First-principles data

- wurtzite ZnTe (space group P63mc), holes: r²SCAN + SOC Seebeck coefficient at 900 K and a carrier concentration of 1e+18 cm⁻³ 604 uV/K, Seebeck coefficient at 900 K and a carrier concentration of 1e+19 cm⁻³ 407 uV/K, Seebeck coefficient at 900 K and a carrier concentration of 1e+20 cm⁻³ 222 uV/K, Seebeck coefficient at 900 K and a carrier concentration of 1e+21 cm⁻³ 78 uV/K
- TaB(010)/Te2SO7(010) stack: r²SCAN+rVV10 (remark: this method failed a lab check: work of separation) work of separation per unit area 1.40 J/m^2
- trigonal C3Ge3Ta5Zr (space group P3m1): WC (remark: doubtful: it includes the strain energy of another functional's geometry) heat of formation 0.1 eV per atom
- CaC2O4·3H2O (space group P-1): r²SCAN+rVV10 shear elastic modulus 13.6 GPa, Young's modulus (Y) 35.4 GPa, Poisson's ratio ν 0.31, D_calc 1.96 g/cm3, bulk modulus under hydrostatic loading 26.5 GPa, AU 3.0
- Ni3P (space group Pnma): DFT-r2SCAN unscreened free-carrier plasma energy ħω_p 3.43 eV, minimum Drude plasma frequency over polarization directions 2.53 eV, LSPR quality factor −ε′/ε″ (λ = 633 nm) 0.39, solar absorptivity of the opaque material 41 %, visible light transmission (VLT) through a 10 nm film 32 %, mean imaginary part of the interband dielectric function from 800 to 2500 nm 40
- monoclinic Ba2O4Ti, Cs substitutional on Ba (6-fold site), 1 out of 8: DD-RSH-CAM (remark: doubtful) calculated largest eigenvalue gap in the neighborhood of the Fermi level 3.943 eV
- monoclinic P2PdRe (space group P2/m): r²SCAN+rVV10 heat of formation -0.4 eV per atom
- InP, complex of a Sn substitutional on In and the H interstitial: DFT-HSE06 E(2+/0) - E_VBM 0.75 eV, E_CBM - E(2+/0) 0.60 eV
- tetragonal Au2CdSe4Si (space group I-42m), constrained to the Ag2CdSiSe4 lattice: DFT-HSE06 calculated minimum vertical band gap 0.427 eV
- tetragonal BaCu2F2S2Sr (space group P4mm): DFT-r2SCAN largest thickness-shear coupling k² 0.5 %, largest effective e31 of a substrate-clamped film 0.18 C/m2, largest energy harvesting figure of merit e31,f²/ε 0.32 GPa
- SiN2 (space group Pa-3): DFT-r2SCAN calculated energy gap 5.8 eV
- NiAl(110)/GaP(110) stack: r²SCAN+rVV10 (remark: this method failed a lab check: work of separation) work of separation per unit area 1.52 J/m^2
- N-terminated diamond(111)–Mo interface: DFT-r2SCAN areal energy density of the interface 2.02 J/m^2
- BaAuGe (space group P63/mmc): DFT-r2SCAN V/N 28 A^3/atom
- monoclinic AgCl7Rb2 (space group C2/m), (010) facet, 13.7 Å thick layer: DFT-PBEsol surface electron affinity (EA) 6.1 eV
- monoclinic CoK2O6Pt2 (space group C2/m): r²SCAN+U shifted to the HSE06 gap index of refraction at 589 nm for light polarized perpendicular to the ab-plane 2.00, refractive index na at 589 nm 2.36, nb(589 nm) 2.37
- TlEuW2O8 (space group C2/c): DFT-r2SCAN electron effective mass for density of states calculations 8.0 m₀, Nc at room temperature 5.7e+20 cm⁻³, energy distance to the next-lowest conduction band with the same spin orientation 0.00 eV, energy of the opposite-spin conduction band minimum above the CBM 3.27 eV, hole effective mass 2.2 m₀, hole DOS effective mass 1.8 m₀
- monoclinic MgPt2Si2 (space group C2/m), (010) facet, 6.8 Å thick layer: r²SCAN+SOC work function φ 4.7 eV
- tetragonal CrMn3Pd12 (space group P4/mmm): DFT-r2SCAN calculated energy gap 0.0 eV
- orthorhombic AuNiSn2 (space group Pmmn): DFT-r2SCAN interband ε2 at 0.5 eV 71, interband ε2 at 0.75 eV 58, interband ε2 at 1 eV 48, interband ε2 at 1.25 eV 37, interband ε2 at 1.5 eV 26, interband ε2 at 2 eV 19
- orthorhombic AlMo2V (space group Ama2): DFT-r2SCAN ωp 2.32 eV, vF,rms 2.24 ×10⁵ m/s, figure of merit ρ0λ 22.7 ×10⁻¹⁶ Ω m², plasma frequency along the direction where it is lowest 2.21 eV, ħω_p (max) 2.41 eV, ρ0λ along the best axis 21.2 ×10⁻¹⁶ Ω m²
- tetragonal CaLaSn6 (space group P4/mmm): DFT-r2SCAN avg. Bader charge (Ca) 1.33 e, avg. Bader charge (La) 1.34 e, avg. Bader charge (Sn) -0.45 e
- Ba2FeUO6 (space group Fm-3m): r²SCAN+U C11 241 GPa, C12 98.4 GPa, C44 74.2 GPa
- orthorhombic In3Pt2ScY2 (space group Amm2): DFT-r2SCAN interband ε2 at 3 eV 13, interband ε2 at 5 eV 7.5
- HoCuIn (space group P-62m): DFT-r2SCAN shear elastic modulus 45.2 GPa, Young's modulus (Y) 115 GPa, Poisson's ratio ν 0.28, D_calc 9.28 g/cm3, bulk modulus under hydrostatic loading 86.1 GPa, AU 1.9
- monoclinic F7SnY (space group P21/c): DFT-r2SCAN hull distance 0.0 meV/atom, E_coh per atom 5.02 eV per atom, D_calc 4.33 g/cm3, formation energy E_f calculated with spin–orbit coupling (SOC) -3.514 eV per atom
- tetragonal IrNdSi3 (space group I4mm): DFT-HSE06 Seebeck coefficient at zero doping and 300 K with 1/τ(E) ∝ DOS(E) 10 uV/K, Seebeck coefficient at zero doping and 600 K with 1/τ(E) ∝ DOS(E) 15 uV/K, Seebeck coefficient at zero doping and 900 K with 1/τ(E) ∝ DOS(E) 18 uV/K
- orthorhombic Na3O2Tl (space group Pnma): DFT-r2SCAN shortest Na–O bond length 2.28 Å, shortest Tl–O bond length 2.32 Å
- scheelite GeHfO4: DFT-r2SCAN heat of formation -2.8 eV per atom
- rhombohedral Co3PdPt (space group R3m): PBEsol+DMFT largest long-lived d-shell local moment in the paramagnetic state 1.638 Bohr magnetons, largest equal-time local magnetic moment of any d shell 1.890 Bohr magnetons
- monoclinic In6S7 (space group P21/m), Cl substitutional on S, Wyckoff 2e, x = 0.83, y = 0.25, z = 0.97: DFT-HSE06 E(+/0) - E_VBM 0.81 eV, E_CBM - E(+/0) 0.00 eV
- rhombohedral AuNSr2 (space group R-3m): DFT-HSE06 calculated Eg^dir 1.18 eV, calculated electronic band gap Eg with SOC included 1.07 eV, calculated minimum direct band gap with spin-orbit coupling 1.07 eV